DFT results

r2SCAN run on Ir₂CuSn (Fm-3m) finished: unscreened Drude plasma frequency ħω_p = 5.72 eV, energy of the lowest plasmon mode = 20.79 eV, −ε1/ε2 at 633 nm = 0.05, opaque-surface solar absorptance α_sol = 44 %, visible transmittance T_vis at a film thickness of 10 nm = 28 %, mean ε2 over 800–2500 nm (interband only, no Drude term) = 19
r2SCAN run on YbCu₂Ge₂ (I4/mmm) finished: unscreened Drude plasma frequency ħω_p = 4.71 eV, smallest principal Drude plasma energy ħω_p = 4.38 eV, energy of the lowest plasmon mode = 15.78 eV, opaque-surface solar absorptance α_sol = 43 %, visible transmittance T_vis at a film thickness of 10 nm = 35 %, hyperbolic spectral bandwidth Δ(ħω) = 0.00 eV
r2SCAN run on CaPtAuIn₂ (P4/nmm) finished: unscreened Drude plasma frequency ħω_p = 5.26 eV, smallest principal Drude plasma energy ħω_p = 4.08 eV, energy of the lowest plasmon mode = 10.18 eV, −ε1/ε2 at 633 nm = 1.3, opaque-surface solar absorptance α_sol = 28 %, visible transmittance T_vis at a film thickness of 10 nm = 38 %
r2SCAN run on LaAg₁₀Zn₂ (Fmmm) finished: unscreened Drude plasma frequency ħω_p = 4.62 eV, smallest principal Drude plasma energy ħω_p = 4.06 eV, energy of the lowest plasmon mode = 7.88 eV, −ε1/ε2 at 633 nm = 1.3, opaque-surface solar absorptance α_sol = 24 %, visible transmittance T_vis at a film thickness of 10 nm = 33 %
r2SCAN run on Cu2SbSe4 (P-42m) finished: unscreened Drude plasma frequency ħω_p = 2.78 eV, energy of the lowest plasmon mode = 17.47 eV, opaque-surface solar absorptance α_sol = 68 %, visible transmittance T_vis at a film thickness of 10 nm = 61 %, hyperbolic spectral bandwidth Δ(ħω) = 0.00 eV, mean ε2 over 800–2500 nm (interband only, no Drude term) = 8.2
r2SCAN run on BaSrAl2 (Amm2) finished: unscreened Drude plasma frequency ħω_p = 2.54 eV, smallest principal Drude plasma energy ħω_p = 1.69 eV, energy of the lowest plasmon mode = 9.51 eV, opaque-surface solar absorptance α_sol = 53 %, visible transmittance T_vis at a film thickness of 10 nm = 40 %, hyperbolic spectral bandwidth Δ(ħω) = 0.00 eV
r2SCAN run on SrCrIn₅ (P4/mmm) finished: unscreened Drude plasma frequency ħω_p = 4.88 eV, smallest principal Drude plasma energy ħω_p = 4.71 eV, energy of the lowest plasmon mode = 11.48 eV, −ε1/ε2 at 633 nm = 0.62, opaque-surface solar absorptance α_sol = 29 %, visible transmittance T_vis at a film thickness of 10 nm = 20 %
r2SCAN run on NbVPd₂ (P4/mmm) finished: unscreened Drude plasma frequency ħω_p = 4.23 eV, energy of the lowest plasmon mode = 11.52 eV, −ε1/ε2 at 633 nm = 0.30, opaque-surface solar absorptance α_sol = 34 %, visible transmittance T_vis at a film thickness of 10 nm = 19 %, mean ε2 over 800–2500 nm (interband only, no Drude term) = 55
r²SCAN+rVV10 run on SbP₂ (C2/m) finished: unscreened Drude plasma frequency ħω_p = 3.65 eV, smallest principal Drude plasma energy ħω_p = 0.37 eV, energy of the lowest plasmon mode = 17.06 eV, opaque-surface solar absorptance α_sol = 56 %, visible transmittance T_vis at a film thickness of 10 nm = 39 %, hyperbolic spectral bandwidth Δ(ħω) = 1.20 eV
r²SCAN+rVV10 run on AuIr₂Te₄ (Fd-3m) finished: unscreened Drude plasma frequency ħω_p = 2.54 eV, energy of the lowest plasmon mode = 18.37 eV, opaque-surface solar absorptance α_sol = 58 %, visible transmittance T_vis at a film thickness of 10 nm = 32 %, mean ε2 over 800–2500 nm (interband only, no Drude term) = 14
r2SCAN run on La2Ag4Ga3Sn (P-4m2) finished: unscreened Drude plasma frequency ħω_p = 4.85 eV, smallest principal Drude plasma energy ħω_p = 4.17 eV, energy of the lowest plasmon mode = 11.89 eV, −ε1/ε2 at 633 nm = 0.43, opaque-surface solar absorptance α_sol = 38 %, visible transmittance T_vis at a film thickness of 10 nm = 32 %
r2SCAN run on Sc₃RuPt₂Ge₃ (Amm2) finished: unscreened Drude plasma frequency ħω_p = 3.70 eV, smallest principal Drude plasma energy ħω_p = 1.81 eV, energy of the lowest plasmon mode = 16.87 eV, opaque-surface solar absorptance α_sol = 48 %, visible transmittance T_vis at a film thickness of 10 nm = 28 %, hyperbolic spectral bandwidth Δ(ħω) = 0.08 eV
r²SCAN+rVV10 run on Ca2La4As3N2 (I4/mmm) finished: unscreened Drude plasma frequency ħω_p = 2.04 eV, smallest principal Drude plasma energy ħω_p = 0.42 eV, energy of the lowest plasmon mode = 0.82 eV, spectral width of the transmission window above the plasmon = 0.62 eV, opaque-surface solar absorptance α_sol = 69 %, visible transmittance T_vis at a film thickness of 10 nm = 53 %
r2SCAN run on Sr₂PdAg₃In₄ (P-4m2) finished: unscreened Drude plasma frequency ħω_p = 5.20 eV, smallest principal Drude plasma energy ħω_p = 3.70 eV, energy of the lowest plasmon mode = 9.63 eV, −ε1/ε2 at 633 nm = 1.5, opaque-surface solar absorptance α_sol = 27 %, visible transmittance T_vis at a film thickness of 10 nm = 41 %
r2SCAN run on Mg₅ZnGa₂ (P6₃/mmc) finished: unscreened Drude plasma frequency ħω_p = 4.71 eV, smallest principal Drude plasma energy ħω_p = 3.89 eV, energy of the lowest plasmon mode = 12.13 eV, −ε1/ε2 at 633 nm = 0.13, opaque-surface solar absorptance α_sol = 31 %, visible transmittance T_vis at a film thickness of 10 nm = 7 %
r2SCAN run on CeNi₄Si (Cmmm) finished: unscreened Drude plasma frequency ħω_p = 3.72 eV, smallest principal Drude plasma energy ħω_p = 3.20 eV, energy of the lowest plasmon mode = 16.30 eV, −ε1/ε2 at 633 nm = 0.40, opaque-surface solar absorptance α_sol = 35 %, visible transmittance T_vis at a film thickness of 10 nm = 23 %
r²SCAN+rVV10 run on La₃BiNSe (P2₁/m) finished: unscreened Drude plasma frequency ħω_p = 2.05 eV, smallest principal Drude plasma energy ħω_p = 1.75 eV, energy of the lowest plasmon mode = 11.76 eV, opaque-surface solar absorptance α_sol = 70 %, visible transmittance T_vis at a film thickness of 10 nm = 50 %, hyperbolic spectral bandwidth Δ(ħω) = 0.00 eV
r2SCAN run on MoNi₃P₂ (Pmc2₁) finished: unscreened Drude plasma frequency ħω_p = 2.07 eV, smallest principal Drude plasma energy ħω_p = 1.27 eV, energy of the lowest plasmon mode = 22.46 eV, opaque-surface solar absorptance α_sol = 46 %, visible transmittance T_vis at a film thickness of 10 nm = 23 %, hyperbolic spectral bandwidth Δ(ħω) = 0.00 eV
r2SCAN run on Ra₂ZnReO₆ (Fm-3m) finished: unscreened Drude plasma frequency ħω_p = 1.15 eV, energy of the lowest plasmon mode = 0.82 eV, spectral width of the transmission window above the plasmon = 1.90 eV, opaque-surface solar absorptance α_sol = 80 %, visible transmittance T_vis at a film thickness of 10 nm = 93 %, mean ε2 over 800–2500 nm (interband only, no Drude term) = 0.15
r2SCAN run on Pd₅Au₂Sn (I4/mmm) finished: unscreened Drude plasma frequency ħω_p = 3.43 eV, smallest principal Drude plasma energy ħω_p = 3.30 eV, −ε1/ε2 at 633 nm = 0.55, opaque-surface solar absorptance α_sol = 33 %, visible transmittance T_vis at a film thickness of 10 nm = 24 %, hyperbolic spectral bandwidth Δ(ħω) = 0.00 eV
r2SCAN run on MoCo8 (I4/mmm) finished: unscreened Drude plasma frequency ħω_p = 4.38 eV, smallest principal Drude plasma energy ħω_p = 3.92 eV, energy of the lowest plasmon mode = 12.44 eV, −ε1/ε2 at 633 nm = 0.10, opaque-surface solar absorptance α_sol = 35 %, visible transmittance T_vis at a film thickness of 10 nm = 14 %
r2SCAN run on Mg₅Ag₄Au (P4/mmm) finished: unscreened Drude plasma frequency ħω_p = 8.06 eV, smallest principal Drude plasma energy ħω_p = 7.90 eV, energy of the lowest plasmon mode = 7.99 eV, −ε1/ε2 at 633 nm = 0.86, opaque-surface solar absorptance α_sol = 17 %, visible transmittance T_vis at a film thickness of 10 nm = 21 %
r2SCAN run on Sr₃Mg₃Al₈ (Immm) finished: unscreened Drude plasma frequency ħω_p = 3.42 eV, smallest principal Drude plasma energy ħω_p = 2.49 eV, energy of the lowest plasmon mode = 12.27 eV, −ε1/ε2 at 633 nm = 0.03, opaque-surface solar absorptance α_sol = 38 %, visible transmittance T_vis at a film thickness of 10 nm = 15 %
r2SCAN run on Rh₅In₃ (Cmmm) finished: unscreened Drude plasma frequency ħω_p = 3.48 eV, smallest principal Drude plasma energy ħω_p = 3.34 eV, −ε1/ε2 at 633 nm = 0.31, opaque-surface solar absorptance α_sol = 38 %, visible transmittance T_vis at a film thickness of 10 nm = 25 %, hyperbolic spectral bandwidth Δ(ħω) = 0.00 eV
r2SCAN run on PdIn₃ (Pnma) finished: unscreened Drude plasma frequency ħω_p = 5.57 eV, smallest principal Drude plasma energy ħω_p = 5.00 eV, energy of the lowest plasmon mode = 11.81 eV, −ε1/ε2 at 633 nm = 0.72, opaque-surface solar absorptance α_sol = 25 %, visible transmittance T_vis at a film thickness of 10 nm = 15 %
r2SCAN run on Sr₆In₂N (Fm-3m) finished: unscreened Drude plasma frequency ħω_p = 2.75 eV, energy of the lowest plasmon mode = 7.88 eV, −ε1/ε2 at 633 nm = 0.07, opaque-surface solar absorptance α_sol = 58 %, visible transmittance T_vis at a film thickness of 10 nm = 41 %, mean ε2 over 800–2500 nm (interband only, no Drude term) = 6.3
r2SCAN run on BaCu4SnP2 (P4/mmm) finished: unscreened Drude plasma frequency ħω_p = 4.30 eV, smallest principal Drude plasma energy ħω_p = 3.27 eV, energy of the lowest plasmon mode = 13.01 eV, −ε1/ε2 at 633 nm = 0.12, opaque-surface solar absorptance α_sol = 50 %, visible transmittance T_vis at a film thickness of 10 nm = 41 %
r2SCAN run on Mg3Pd2Pt2 (C2/m) finished: unscreened Drude plasma frequency ħω_p = 5.64 eV, smallest principal Drude plasma energy ħω_p = 5.56 eV, −ε1/ε2 at 633 nm = 0.55, opaque-surface solar absorptance α_sol = 33 %, visible transmittance T_vis at a film thickness of 10 nm = 34 %, hyperbolic spectral bandwidth Δ(ħω) = 0.00 eV
r2SCAN run on Sc₄AuAlC₂ (P-6m2) finished: unscreened Drude plasma frequency ħω_p = 3.23 eV, smallest principal Drude plasma energy ħω_p = 1.06 eV, energy of the lowest plasmon mode = 4.84 eV, spectral width of the transmission window above the plasmon = 0.00 eV, opaque-surface solar absorptance α_sol = 49 %, visible transmittance T_vis at a film thickness of 10 nm = 26 %
r2SCAN run on TiNiPdZn (I-4m2) finished: unscreened Drude plasma frequency ħω_p = 1.93 eV, smallest principal Drude plasma energy ħω_p = 1.83 eV, energy of the lowest plasmon mode = 13.27 eV, opaque-surface solar absorptance α_sol = 44 %, visible transmittance T_vis at a film thickness of 10 nm = 16 %, hyperbolic spectral bandwidth Δ(ħω) = 0.00 eV
r2SCAN run on terbium trialuminide (R-3m) finished: unscreened Drude plasma frequency ħω_p = 3.90 eV, smallest principal Drude plasma energy ħω_p = 3.79 eV, energy of the lowest plasmon mode = 15.03 eV, opaque-surface solar absorptance α_sol = 38 %, visible transmittance T_vis at a film thickness of 10 nm = 15 %, hyperbolic spectral bandwidth Δ(ħω) = 0.00 eV
r2SCAN run on Hf₂Ni₂Ga (Cmmm) finished: unscreened Drude plasma frequency ħω_p = 4.71 eV, smallest principal Drude plasma energy ħω_p = 3.21 eV, energy of the lowest plasmon mode = 15.57 eV, opaque-surface solar absorptance α_sol = 41 %, visible transmittance T_vis at a film thickness of 10 nm = 29 %, hyperbolic spectral bandwidth Δ(ħω) = 0.00 eV